Q: What does PBEsol+DMFT give for Zr₂Fe₃Co (P6₃/mmc, hexagonal)?
A: The largest lasting moment of a d shell in the paramagnet is 0.760 μB, the largest instantaneous moment of a d shell is 1.952 μB and the mass enhancement of the quasiparticles is 1.927.

Q: What does r2SCAN give for the 193Ir Mössbauer spectrum of Ni5Rh6Ir (Cmmm)?
A: The isomer shift against Ir metal (Ir) is 0.84 mm/s.

Q: What does r2SCAN+rVV10 give for GeVSe₃ (P-1, triclinic)?
A: The mean Bader basin volume (Ge) is 16.1 Å³, the mean Bader basin volume (V) is 11.0 Å³ and the mean Bader basin volume (Se) is 28.7 Å³.

Task: estimate the r2SCAN result for NaF₂ (C2/m, monoclinic).
Answer: lowest optical phonon at the zone centre (negative if imaginary) 119.2 cm⁻¹, mean electronic relative permittivity 3.697 and long-wavelength refractive index (mean over directions) 1.923

Task: estimate the r2SCAN result for Rh(Se2O5)(SeO4) (Cc).
Answer: calculated least direct gap 0.30 eV

Task: estimate the r2SCAN+U result for BaW₆O₁₈ (P6mm, hexagonal).
Answer: nearest neighbours (W–O) 1.88 Å and nearest neighbours (Ba–O) 2.92 Å

Task: estimate the r2SCAN result for Ho₂MgGe₂ (P4/mbm, tetragonal).
Answer: shear modulus 63.8 GPa, Young's modulus 152 GPa, Poisson ratio 0.19, density 7.59 g/cm³, hydrostatic bulk modulus 81.0 GPa and universal anisotropy index 0.35

Q: What does MS0 give for AlB₂P₂Sb (P3m1, trigonal)?
A: The formation energy is -0.10 eV/atom.

Task: estimate the r2SCAN result for LaIrH₆ (R-3m, rhombohedral).
Answer: lowest optical phonon at the zone centre (negative if imaginary) 69.16 cm⁻¹, mean electronic relative permittivity 6.154, long-wavelength refractive index (mean over directions) 2.481 and birefringence (extraordinary less ordinary index) 0.030

Q: What does r2SCAN give for Au₅Ge₂Bi₂ (C2/m, monoclinic)?
A: The electrons per atom (filled shells, Bi 6s) is 1.9, the band centre from the Fermi level (filled shells, Bi 6s) is -11.12 eV, the electrons per atom (filled shells, Bi 6p) is 3.2 and the band centre from the Fermi level (filled shells, Bi 6p) is -3.03 eV.

Task: estimate the r2SCAN result for CuTe (C2/m, monoclinic).
Answer: plasma frequency 4.40 eV, rms Fermi velocity 5.76 ×10⁵ m/s, resistivity times mean free path 16.2 ×10⁻¹⁶ Ω m², lowest plasma frequency 3.09 eV, highest plasma frequency 5.99 eV and resistivity times mean free path along best axis 10.7 ×10⁻¹⁶ Ω m²

Task: estimate the HSE06 result for a fluorine substitutional on oxygen (F_O) in CdGaON (Pca2₁, orthorhombic).
Answer: transition level above valence band (+1/0) 1.63 eV and transition level below conduction band (+1/0) 0.02 eV

Q: What does r2SCAN with hybrid band edges give for amorphous Sc0.9Ti0.1O1.55 on GaN (remark: a learned potential made the glass)?
A: The hole barrier is 1.058 eV.

Q: What does r2SCAN give for InGaSnO₅ (P2/m, monoclinic)?
A: The magnetic moment is 0.00 μB/atom.

Q: What does r2SCAN+rVV10 give for C₁₆H₁₆N₂O (P2₁, monoclinic)?
A: The energy above hull is 159 meV/atom, the cohesive energy is 5.04 eV/atom and the density is 1.30 g/cm³.

Task: estimate the band alignment in G0W0 (on r2SCAN's bands) result for a (0001)-oriented surface of In₂O₃ (R-3m, rhombohedral).
Answer: surface ionisation energy by G0W0 8.80 eV and surface electron affinity by G0W0 at the most stable face 6.21 eV
As measured, In2O3 (Ia-3) has a surface ionisation energy of 8.15 eV and a surface electron affinity of 4.3 eV.